Calculated properties

According to DFT (r2SCAN), the scandium gallium nitride Sc₂GaN₃ in No. 36 has a unit cell volume of 303.5 Å³ and a number of atoms in the cell of 24.

According to DFT (r2SCAN), BeSi₂C₂ in No. 156 has a unit cell volume (5 atoms) of 52.15 Å³.